First-principles data

Calculations on Al1 Ba2 Mg3 (R3̄m) with DFT-HSE06 yield a unit-cell volume (hexagonal axes) of 571.6 Å³ and a number of atoms in the cell of 18.
With DFT-PBE, we obtain for Br1 Cl1 Na2 (P4/mmm) a unit-cell volume of 100.9 Å³, a number of formula units Z of 1 and a volume per atom of 25.22 Å³.
With PET-MAD-S 1.6 (machine-learned potential), we obtain for Be2 Mg1 P2 (P3̄m1) a unit-cell volume (Z = 1) of 71.81 Å³.
With r2SCAN+rVV10, we obtain for Cl6 Ru1 V2 (R3̄) a unit-cell volume (hexagonal axes) of 556.5 Å³ and a number of formula units Z of 3.
Calculations on ZnCrF6 (R-3) with DFT-r2SCAN yield a unit-cell volume (hexagonal axes) of 286.5 Å³, a number of formula units Z of 3 and a volume per atom of 11.94 Å³.
With DFT-PBEsol, we obtain for Al1 In1 Te2 (Cc) a unit-cell volume (16 atoms) of 478.5 Å³.
Calculations on Ta2Ru3Al (Cmmm) with SevenNet-l3i5 (machine-learned potential) (remark: doubtful: it relaxed to a cell whose proportions differ from the given one's by over 8%) yield a unit-cell volume of 183.2 Å³ and a number of formula units Z of 2.
With DFT (LDA), we obtain for W2RuAg (P4/mmm) a unit-cell volume of 59.17 Å³, a number of atoms in the cell of 4 and a volume per atom of 14.79 Å³.